{"formula": "Co2Pt3Ni2", "sg": "Cm", "xc": "r²SCAN", "remark": "another spin order may be lower", "magnetic moment [μB per formula unit]": 6.44}
{"formula": "orthorhombic Ba1 Bi1", "sg": "Cmmm, no. 65", "xc": "r²SCAN+rVV10", "net magnetic moment [μB/formula unit]": 0.00}
{"formula": "rhombohedral Cs1 Sc1 Te2", "sg": "R-3m, no. 166", "xc": "r²SCAN+rVV10", "magnetic moment [μB/formula unit]": 0.00}
{"formula": "cubic Ag2 O7 Ta2", "sg": "Fd-3m, no. 227", "xc": "r²SCAN", "total magnetic moment [μB per formula unit]": 2.0}
{"formula": "Ba2RhC2", "sg": "P-3m1", "xc": "r²SCAN", "magnetic moment per formula unit [μB]": 0.00}
{"formula": "SrSCl", "sg": "Cmce", "xc": "r²SCAN", "net magnetic moment per f.u. [μ_B]": 0.00}
{"formula": "monoclinic Nb2 O6 Sc1", "sg": "P21/c, no. 14", "xc": "r²SCAN", "remark": "the magnetic order is undecided", "total magnetic moment [μB per formula unit]": 0.93}
{"formula": "CaPaP2", "sg": "R-3m", "xc": "r²SCAN", "total magnetic moment [μB per formula unit]": 0.00}
{"formula": "BaCaSn", "sg": "Pnma", "xc": "r²SCAN", "total spin moment [μB per formula unit]": 0.00}
{"formula": "trigonal Gd2 Li6 N6 U1", "sg": "P-31m, no. 162", "xc": "r²SCAN", "remark": "the magnetic order is undecided", "net moment [μB/formula unit]": 0.00}
{"formula": "trigonal Hf1 Ni1 Te4", "sg": "P-3m1, no. 164", "xc": "r²SCAN+rVV10", "total magnetic moment per formula unit [μB]": 0.00}
{"formula": "orthorhombic Be1 Li1 Rb1 Te2", "sg": "Cmme, no. 67", "xc": "r²SCAN+rVV10", "magnetic moment [μB/formula unit]": 0.00}
{"formula": "tetragonal Cr1 Mn1 O6 V1", "sg": "P-421m, no. 113", "xc": "HSEsol", "magnetic moment [μB/formula unit]": 0.00}
{"formula": "monoclinic Co2 Rh1", "sg": "C2/m, no. 12", "xc": "LDA", "total magnetic moment per formula unit [μB]": 3.69}
{"formula": "Rb3K7Cd3O8", "sg": "Cm", "xc": "r²SCAN", "net magnetic moment per f.u. [μ_B]": 0.00}
{"formula": "rhombohedral Co2 O7 Re2 Sr1", "sg": "R32, no. 155", "xc": "r²SCAN", "total spin moment per formula unit [μB]": 0.02}
{"formula": "orthorhombic Hg3 S2 Se1", "sg": "Pnma, no. 62", "xc": "r²SCAN+rVV10", "total magnetic moment per formula unit [μB]": 0.00}
{"formula": "trigonal Al2 Br2 Mg1 Te2", "sg": "P3m1, no. 156", "xc": "r²SCAN+rVV10", "magnetic moment [μB per formula unit]": 0.00}
{"formula": "tetragonal P14 Tb15", "sg": "I4/m, no. 87", "xc": "r²SCAN", "remark": "4f moments left out", "magnetic moment [μB per formula unit]": 0.00}
{"formula": "trigonal Co8 Nb2 Ta1 Ti1", "sg": "P3m1, no. 156", "xc": "LDA", "remark": "another spin order may be lower", "magnetic moment per formula unit [μB]": 1.71}
{"formula": "α-CsSb", "sg": "P212121", "xc": "HSE06", "total magnetic moment [μB/formula unit]": 0.00}
{"formula": "orthorhombic Ca(OH)2·H2O", "sg": "Cmc21, no. 36", "xc": "r²SCAN+D3", "net moment per formula unit [μB]": 0.00}
{"formula": "tetragonal Al5 Sc2 Zr1", "sg": "I4/mmm, no. 139", "xc": "r²SCAN", "total magnetic moment [μB per formula unit]": 0.62}
{"formula": "eta-manganese(II) nitride", "sg": "I4/mmm, no. 139", "xc": "r²SCAN+rVV10", "net moment [μB/formula unit]": 0.00}